{"formula": "Zn2CoBr6", "sg": "Ibam", "xc": "r2SCAN+U+rVV10", "energy above hull [meV/atom]": 38, "density [g/cm³]": 4.09}
{"formula": "TlPmGeCl6", "sg": "P-31c", "xc": "r2SCAN+rVV10", "remark": "4f levels left out", "energy above hull [meV/atom]": 90, "density [g/cm³]": 3.76, "formation energy with spin-orbit coupling [eV/atom]": -1.728}
{"formula": "YMg₂PaS₆", "sg": "R3, No. 146", "xc": "r2SCAN", "energy above hull [meV/atom]": 39, "cohesive energy [eV/atom]": 5.02, "density [g/cm³]": 4.04, "formation energy with spin-orbit coupling [eV/atom]": -1.859}
{"formula": "RhSbSe₃", "sg": "Pnma, No. 62", "xc": "r2SCAN", "energy above hull [meV/atom]": 24, "cohesive energy [eV/atom]": 3.54, "density [g/cm³]": 6.63, "formation energy with spin-orbit coupling [eV/atom]": -0.425}
{"formula": "BiMgIn2O6", "sg": "R3", "xc": "r2SCAN", "energy above hull [meV/atom]": 82, "cohesive energy [eV/atom]": 4.36, "density [g/cm³]": 7.24, "formation energy with spin-orbit coupling [eV/atom]": -1.723}
{"formula": "CsInSnI₄", "sg": "I4mm, No. 107", "xc": "r2SCAN+rVV10", "energy above hull [meV/atom]": 99, "cohesive energy [eV/atom]": 2.63, "density [g/cm³]": 4.31, "formation energy with spin-orbit coupling [eV/atom]": -0.797}
{"formula": "Cs₂RbPb₂I₇", "sg": "I4/mmm, No. 139", "xc": "r2SCAN+rVV10", "energy above hull [meV/atom]": 67, "cohesive energy [eV/atom]": 2.78, "density [g/cm³]": 4.53, "formation energy with spin-orbit coupling [eV/atom]": -1.168}
{"formula": "HAsTeO₅", "sg": "P2₁/c, No. 14", "xc": "r2SCAN+rVV10", "energy above hull [meV/atom]": 6, "cohesive energy [eV/atom]": 3.96, "density [g/cm³]": 4.74, "formation energy with spin-orbit coupling [eV/atom]": -1.179}
{"formula": "Ba₂GeS₄", "sg": "Ama2, No. 40", "xc": "r2SCAN+rVV10", "energy above hull [meV/atom]": 50, "cohesive energy [eV/atom]": 4.66, "density [g/cm³]": 3.95, "measured": "Ba2GeS4 (orthorhombic, Pnma): density 4.19 g/cm³ (calculated from X-ray cell)"}
{"formula": "Zn₂CrTa₂O₈", "sg": "P1̄, No. 2", "xc": "r2SCAN+U", "energy above hull [meV/atom]": 73, "density [g/cm³]": 7.48, "formation energy with spin-orbit coupling [eV/atom]": -2.536}
{"formula": "CuP₂Se", "sg": "Pbca, No. 61", "xc": "r2SCAN+rVV10", "energy above hull [meV/atom]": 0.0, "cohesive energy [eV/atom]": 3.65, "density [g/cm³]": 4.49}
{"formula": "Sr₂CuAl", "sg": "Amm2, No. 38", "xc": "r2SCAN", "energy above hull [meV/atom]": 85, "cohesive energy [eV/atom]": 2.88, "density [g/cm³]": 3.56}